First-principles data

Sr2MnAlO5 (No. 46) by r²SCAN+U → shortest Al–O bond length 1.75 Å, shortest Mn–O bond length 1.93 Å, shortest Sr–O bond length 2.46 Å
Cs3CuHg2F9 (No. 12) by r²SCAN+U → magnetic moment per atom 0.00 μ_B/atom
NaMgSb (P4/nmm), +2% uniaxial strain along [110] by GGA-PBEsol (remark: doubtful) → one-third of the trace of the high-frequency dielectric tensor 9.449, long-wavelength refractive index n_∞ averaged over polarisation directions 3.074
LiTiO2 (No. 115) by r2SCAN meta-GGA → mass density 4.01 g/cc, formation energy ΔE_cp relative to the most competing phases 29 meV atom⁻¹, cohesive energy 5.83 eV/atom, DOS at E_F 0.17 per eV per atom; vs measured: LiTiO2 (Fm-3m): density = 3.8 g/cm³ (powder, cubic, disordered Li and Ti)
tetragonal zircon BiVO4 (No. 141) by SCAN → isotropic shear modulus 36.4 GPa, aggregate Young's modulus 99.4 GPa, orientation-averaged Poisson's ratio 0.367, c11 203 GPa, c12 49.5 GPa, c13 91.8 GPa
ordered SiTe1.5S0.5 (No. 8) by r²SCAN+SOC (remark: The undoped crystal's own electrons and holes change the coefficient by 10 μV/K or more up to 10¹⁹ per cm³ at 900 K, and the second set's often at heavier doping and lower temperature too. Those values hang on the gap, and on giving electrons and holes the same relaxation time. r2SCAN usually makes a gap too narrow. HSE06 gives these bands a gap of 1.38 eV) → intrinsic S at T = 600 K (DOS scattering model) -762 μV K⁻¹, intrinsic S at T = 900 K (DOS scattering model) -525 μV K⁻¹
Pd14CuAl (No. 38) by r²SCAN+SOC → magnetic anisotropy constant K 0.20 MJ/m³, MAE 0.024 meV per magnetic atom, spin magnetization 0.16 T
ilmenite-type ZnSnO3 (R-3), +2.4% uniaxial strain along [0001] by r2SCAN meta-GGA → cell volume per atom 11.6 Å³ per atom
Sc4RuRh3 (No. 139) by r2SCAN meta-GGA → PDOS(E_F) of scandium 3d orbitals per eV per atom of Sc 0.25, PDOS(E_F) of ruthenium 4d orbitals per eV per atom of Ru 0.17, PDOS(E_F) of rhodium 4d orbitals per eV per atom of Rh 0.13
β-(AlxGa1−x)2O3 (x = 0.625)/β-(AlxGa1−x)2O3 (x = 0.375) heterojunction, coherently strained to (001)-oriented β-Al1.25Ga0.75O3 by a dielectric-dependent hybrid+SOC (remark: this method failed a lab check: barrier for holes) → valence band step from the second layer to the first layer -0.137 eV
KTlZn2P2 (No. 164) by DFT-LDA (remark: doubtful: it includes the strain energy of another functional's geometry) → enthalpy of formation -0.20 eV/atom
Ca8Mg2Pd (No. 12) by r2SCAN meta-GGA → perceptual lightness L* 86, CIELAB red-green coordinate a* -3, b* 18, metric chroma C*_ab 18